Computed values

## Ni2HfZrS6 (P2/m)
r²SCAN+rVV10 results
unit-cell volume: 746.8 Å³
number of formula units Z: 4
volume per atom: 18.67 Å³

## alpha-hafnium
PET-OMat-S (machine-learned potential) results
unit-cell volume: 44.82 Å³
number of atoms in the cell: 2

## wurtzite boron phosphide
MACE-MPA-0 (machine-learned potential) results
unit-cell volume: 47.14 Å³
number of formula units Z: 2
volume per atom: 11.79 Å³

## triclinic C12H4O2S5 (P-1, no. 2)
r²SCAN+rVV10 results
unit-cell volume (46 atoms): 585.6 Å³
volume per atom: 12.73 Å³

## B2 CuPd (Pm-3m, no. 221)
MS2 results
unit-cell volume: 26.08 Å³
number of atoms in the cell: 2
volume per atom: 13.04 Å³

## Mg3Pd4Bi (Im-3m)
DFT (r2SCAN) results
unit-cell volume: 272.6 Å³
number of formula units Z: 2

## trigonal CS2 (carbon disulfide) (P-3m1, no. 164)
rev-vdW-DF2 results
unit-cell volume: 42.34 Å³
number of formula units Z: 1
volume per atom: 14.11 Å³

## rhombohedral Co3Ge3RhSn3Te6 (R3, no. 146)
DFT (r2SCAN) results
unit-cell volume (hexagonal axes, Z = 6): 2190 Å³
volume per atom: 22.81 Å³

## Sb2Sn2O7 (Fd-3m)
DFT (r2SCAN) results
unit-cell volume (Z = 8): 1165 Å³

## cubic aluminum gallium phosphide Al3GaP4 (P-43m, no. 215)
DFT-PBE results
unit-cell volume: 168.2 Å³
number of atoms in the cell: 8

## monoclinic copper gallium selenide Cu3Ga4Se8 (C2, no. 5)
r²SCAN+rVV10 results
unit-cell volume: 665.4 Å³
number of formula units Z: 2
volume per atom: 22.18 Å³

## orthorhombic intermetallic BaSrLa2Ag8 (Immm, no. 71)
DFT-PBEsol results
unit-cell volume: 611.7 Å³
number of formula units Z: 2

## orthorhombic indium niobium oxide In2NbO5 (Pnma, no. 62)
DFT (r2SCAN) results
unit-cell volume: 409.9 Å³
number of atoms in the cell: 32

## orthorhombic intermetallic CaLaRh2Al (Imm2, no. 44)
DFT (r2SCAN) results
unit-cell volume (Z = 2): 214.4 Å³

## Pd2NiGa (P4/mmm)
PET-OMat-S (machine-learned potential) results
unit-cell volume (4 atoms): 55.54 Å³

## tetragonal intermetallic LiTi2Ir (P4/nmm, no. 129)
DFT-PBEsol results
unit-cell volume (Z = 2): 129.5 Å³
volume per atom: 16.19 Å³